Simulation summary

ZnPtCoTi in I4̄m2, no. 119 / LDA / net moment: 0.00 μB/formula unit
Re₃CuTe₄Br₂ in P1̄, no. 2 / r2SCAN+rVV10 / magnetic moment: 0.00 μB/formula unit
In₂TeS₅ in P1, no. 1 / r2SCAN+rVV10 / total spin moment: 0.00 μB per formula unit
Rh₅Ca₄P₅ in Cmcm, no. 63 / r2SCAN+rVV10 / total spin moment: 0.00 μB per formula unit
Ta8Re4Au3 in I4/mmm / r²SCAN / magnetic moment: 0.00 μB/formula unit
Fe2(SeO3)3 in P63/m / BLYP (remark: in its own antiferromagnetic order) / total magnetic moment: 0.00 μB/formula unit
Mn₂Cs₃P₂H in I4/mmm, no. 139 / r²SCAN / total spin moment: 0.00 μB/formula unit
CrTl₃Br₃Cl₂ in C2/c, no. 15 / r2SCAN+U+rVV10 / net magnetic moment per formula unit: 0.00 μB
AuIn4Te2 in P-3m1 / r2SCAN+rVV10 / total spin moment: 0.00 μB/formula unit
CrNi4Cu2Si in I4/mmm / PBE / total magnetic moment: 3.6 μB per formula unit
MoVC₂ in P6₃/mmc, no. 194 / r²SCAN / magnetic moment: 0.00 μB/formula unit
ZnFe₃ in Fm3̄m, no. 225 / vdW-DF-cx / total spin moment per formula unit: 6.88 μB
rock-salt niobium monocarbide / r²SCAN / magnetic moment per formula unit: 0.00 μB
HgMg₃Se₄ in P4̄3m, no. 215 / r²SCAN / magnetic moment per formula unit: 0.00 μB
ZrSnB₂O₆ in R3̄, no. 148 / HSE06 / total magnetic moment: 0.00 μB/formula unit
ReHf in Pm3̄m, no. 221 / r²SCAN / total spin moment: 0.00 μB per formula unit